Simulation summary

orthorhombic ZrSn3O8 in Immm was studied in HSE06 hybrid DFT (remark: doubtful: it includes the strain energy of another functional's geometry), where its enthalpy of mixing ΔH_mix from the P42/mnm end members SnO2 and ZrO2 equals 20.34 meV atom⁻¹.